DFT results

Ti$_4$NiPt (P4/mmm) was studied in HSE06, where its electronic density of states near the Fermi level (within about 0.4 eV) equals 0.515 states/eV per atom. Within r2SCAN, FeNi$_8$Au$_2$ (C2/m) (cell parameters taken from FeNi$_8$Cu$_2$) is found to have an electronic density of states near the Fermi level (within about 0.4 eV) of 0.804 states/eV per atom, a degree of spin polarisation around E$_F$ of -65.08 % and a highest spin magnetic moment among all atomic sites of 3.003 μ_B.